Calculated properties

Sc5MgAl4 (P4/mmm) by r2SCAN -> unit cell volume 199.1 Å³, number of formula units Z 1, volume per atom 19.91 Å³
Ta2ZrS2Se4 (P3m1) by rev-vdW-DF2 -> volume of the conventional unit cell 204.5 Å³, number of formula units Z 1, volume per atom 22.72 Å³